- CaAuAg3 (I4mm), on the lattice of CaAuCd3: LAK N(E) within ~0.2 eV of EF 0.388 states/eV per atom
- Cd-Ir-Sn compound CdIr₂Sn₂ (P3̄m1, no. 164): MS0 N(E) within ~0.2 eV of EF 0.399 states/eV per atom
- MnPt5 (Cmmm), +1% biaxial strain in the (010) plane: r²SCAN N(E) within ~0.2 eV of EF 0.798 states/eV per atom, spin polarization near the Fermi level 20.71 %, highest spin moment of any atom 4.173 Bohr magnetons, E_strain 2.729 meV atom⁻¹, mean in-plane stress (negative in compression) 2.736 GPa
- ZnIn2 (Fm-3m): r²SCAN N(E) within ~0.2 eV of EF 0.347 states/eV per atom, Hill shear modulus 15.16 GPa, Hill-averaged Young's modulus 41.30 GPa, single-crystal elastic constant C11 71.97 GPa, single-crystal elastic constant C12 38.96 GPa, single-crystal elastic constant C44 14.32 GPa